DFT results

According to PET-OMat, anharmonic (SCPH), on a structure that the potential relaxed and DFT didn't, AgBiGe$_{3}$Te$_{5}$ (space group R3m) (temperature: 600) has a vibrational contribution to the free energy at 600 K by SCPH with a machine-learned force field (MLFF) of -265.1 meV/atom and a SCPH vibrational entropy S$_{vib}$ at 600 K (MLIP) of 676 J/(mol K). At the PET-OMAD, anharmonic (SCPH), on a structure that the potential relaxed and DFT didn't level, AgBiSn$_{3}$Te$_{5}$ (space group Cm) (temperature: 600) shows a vibrational contribution to the free energy at 600 K by SCPH with a machine-learned force field (MLFF) of -271.7 meV/atom and a SCPH vibrational entropy S$_{vib}$ at 600 K (MLIP) of 685 J/(mol K).